Computed values

Within r2SCAN+rVV10, trigonal CsTi9Al2Bi3 in P-3m1 (remark: the magnetic order is undecided) is found to have a magnetic moment per formula unit of 0.00 μB. Within vdW-DF3-opt2, trigonal InSiSe3 in P-31m is found to have a net magnetic moment of 0.00 μB per formula unit. orthorhombic CrTi2O5 in Cmcm was studied in r2SCAN+U, where its total magnetic moment equals 4.0 μB/formula unit. monoclinic Bi2Sb2SI2 in C2/m was studied in r2SCAN+D4, where its magnetic moment equals 0.00 μB per formula unit. Within DFT-HSE06, tetragonal LiScCu2Sb2 in P-4m2 is found to have a magnetic moment per formula unit of 0.00 μB. Within DFT-r2SCAN, tetragonal YRhPtSnSi in P4/nmm is found to have a magnetic moment per formula unit of 0.00 μB. rhombohedral CdTlAs in R-3m was studied in DFT-r2SCAN, where its total magnetic moment equals 0.00 μB/formula unit. orthorhombic RbUWO6 in Imma was studied in r2SCAN+U, where its magnetic moment per formula unit equals 0.00 μB.